Simulation summary

formula  space group  functional  remark  total spin moment [μB/formula unit]
ScMn6Sn6  P6/mmm  r2SCAN  other calculations of this phase find no net moment  17.16
AlIrMg2  P63/mmc, #194  r2SCAN  -  0.00
Mn7O6F2  P2/m, #10  r2SCAN+U  -  0.00
WAl4  Cm  revTPSS  -  0.00
Y2Mn12GaGe11  P6mm  r2SCAN  -  0.66
CrCuO2  R-3m, #166  HSE06+D3  in its own antiferromagnetic order  0.00
Zr2Be3O7  P-421m, #113  r2SCAN  -  0.00
Ni4GeAs  Pnma, #62  r2SCAN  -  0.00
Cd3SrO4  Pm-3m, #221  HSE06  -  0.00
MgTe  Fm-3m  HSEsol  -  0.00
W6HgO18  P6, #168  HSE06  -  0.00
NiY3  Pnma, #62  PBE  -  0.00
AlFe6Ti5  Immm, #71  r2SCAN  -  0.00
Co8Ge  I4/mmm, #139  AM05  -  11.47
RuTaSi  Ima2, #46  r2SCAN+rVV10  -  0.00
Lu7Y8ScO16(O2)8  Cm  r2SCAN  -  0.00